| crystal | space group | system | functional | superconducting temperature by anisotropic Eliashberg theory in r2SCAN, with any correction for spin-orbit coupling [K] |
|---|---|---|---|---|
| LaMgAg | P-62m | spin-orbit: if heavy | anisotropic Eliashberg theory in r2SCAN | 2.2 |